When the junction between LaScO3 and KTaO3 grown on LaScO3(001) is calculated with a dielectric-dependent hybrid with spin–orbit coupling, the VBO (LaScO3 − KTaO3) is -0.062 eV, the calculated band gap Eg of LaScO3 is 6.168 eV and the calculated band gap Eg of KTaO3 is 3.646 eV.
When Fe2Gd (Fd-3m) is measured, a = 7.43 Å (MgCu2 type, powder, X-ray diffraction). When C15 Fe2Gd is calculated with r2SCAN0, the lattice parameter a is 7.606 Å.
When GaAu4Cu2Sb (R-3m) is calculated with r2SCAN, the CIE L* is 87, the CIE a* is -1, the CIELAB b* is 6 and the chroma (C*ab) is 6.
When C7H7NO6Sr (P-1) is calculated with r2SCAN+rVV10, the single-crystal elastic constant C24 is 9.5 GPa, the single-crystal elastic constant C25 is 7.5 GPa, the single-crystal elastic constant C26 is 3.4 GPa, the single-crystal elastic constant C34 is 14.3 GPa, the single-crystal elastic constant C35 is 11.4 GPa and the single-crystal elastic constant C36 is 6.5 GPa.